| Crystal | Space group | Theory | Isochoric heat capacity (50 K) [J/(mol K)] | Isochoric heat capacity (100 K) [J/(mol K)] | Isochoric heat capacity (200 K) [J/(mol K)] | Isochoric heat capacity (298 K) [J/(mol K)] | Isochoric heat capacity (600 K) [J/(mol K)] | Isochoric heat capacity (1000 K) [J/(mol K)] |
|---|---|---|---|---|---|---|---|---|
| CdS2O7 | P21/c | r2SCAN | 42 | 80 | 128 | 161 | 212 | 233 |
| triclinic Ca2CrN3 | P-1, No. 2 | r2SCAN | 13.2 | 46.8 | 90.6 | 112.8 | 137.4 | 144.6 |
| tetragonal MgTaN2 | I41/amd, No. 141 | r2SCAN | 10.4 | 25.6 | 54.8 | 73.2 | 91.6 | 96.8 |
| orthorhombic SiTe2 | Ibam, No. 72 | r2SCAN+rVV10 | 33.9 | 48.6 | 63.3 | 68.7 | 73.2 | 74.1 |
| kawazulite (Bi2Te2Se) | - | r2SCAN+rVV10 | 74.5 | 107.5 | 120.0 | 122.5 | 124.0 | 124.5 |
| monoclinic SrNi2F8 | C2, No. 5 | r2SCAN+U | 42 | 107 | 188 | 226 | 260 | 268 |
| triclinic Nd2Co(SO4)2(TeO3)2 | P-1, No. 2 | r2SCAN+U | 82 | 183 | 302 | 372 | 466 | 500 |
| tetragonal BaPr2PdO5 | P4/mbm, No. 127 | r2SCAN | 45.9 | 104.4 | 163.8 | 189.9 | 214.2 | 220.5 |
| CdZnSe2 | Pmn21 | r2SCAN+rVV10 | 38.8 | 70.4 | 90.4 | 95.6 | 98.8 | 99.2 |
| monoclinic U2(C2O4)F6·2H2O | C2/c, No. 15 | r2SCAN+U | 58 | 154 | 270 | 330 | 406 | 444 |
| TaW7 | P4/mmm | r2SCAN | 45.6 | 127.2 | 176.8 | 188.8 | 196.8 | 198.4 |
| Sr4BiO6 | R-3c | r2SCAN | 65 | 145 | 220 | 246 | 267 | 272 |
| GaAl3P4 | P-43m | r2SCAN | 24.0 | 70.4 | 136.8 | 165.6 | 190.4 | 196.0 |
| Sc2Co21B6 | Fm-3m | r2SCAN | 84 | 302 | 531 | 618 | 693 | 713 |
| orthorhombic K2CdPb | Cmcm, No. 63 | r2SCAN | 67.6 | 89.2 | 96.8 | 98.4 | 99.6 | 99.6 |
| wurtzite MgTe | P63mc, No. 186 | r2SCAN+rVV10 | 18.8 | 32.2 | 43.6 | 46.8 | 49.0 | 49.6 |